Crystal & Space group & Theory & Elastic constant (C44) [GPa] & Elastic constant (C55) [GPa] & Elastic constant (C66) [GPa] \\
\hline
Sr3Cu4Zn4 & #71 & r2SCAN meta-GGA & 19.8 & 18.5 & 11.0 \\